First-principles data

Heusler Co₂MnGa (space group Fm-3m, #225) / PET-OMat-S (machine-learned potential) / unit cell volume 184.3 Å³ / number of atoms in the cell 16
Li₂LaCu (space group Cmcm, #63) / r2SCAN / cell volume 351.8 Å³ / number of formula units Z 4
NaGeCl3 (space group P63) / HSEsol / conventional cell volume (10 atoms) 275.8 Å³
MoFeNi₂ (space group Pmmm, #47) / MACE-MPA-0 (machine-learned potential) / unit-cell volume 49.18 Å³ / number of formula units Z 1 / volume per atom 12.30 Å³
Cs2Sb (space group Pnma) / PBE+D3 / unit cell volume 1139 Å³ / number of atoms in the cell 24
Zr5Ir3 (space group P63/mcm) / r2SCAN / cell volume 308.8 Å³ / number of formula units Z 2 / volume per atom 19.30 Å³
HoAu₃ (space group I4/mmm, #139) / PBE / unit-cell volume (8 atoms) 160.5 Å³ / volume per atom 20.06 Å³
Zr₂Pt₃S₅Se₅ (space group P3m1, #156) / r2SCAN+D3(BJ) / cell volume 319.8 Å³ / number of formula units Z 1
TiSnTe₂Se₂ (space group C2, #5) / MACE-MPA-0 (machine-learned potential) / unit cell volume (Z = 2) 423.5 Å³
B₂TeO₆ (space group P2₁/c, #14) / r2SCAN+D4 / unit cell volume (Z = 4) 383.4 Å³
Sr₂TiSnO₆ (space group Pmm2, #25) / PBEsol / unit cell volume (Z = 1) 126.4 Å³ / volume per atom 12.64 Å³
MgTiO₃ (space group I4/mcm, #140) / PBEsol / unit cell volume (20 atoms) 206.7 Å³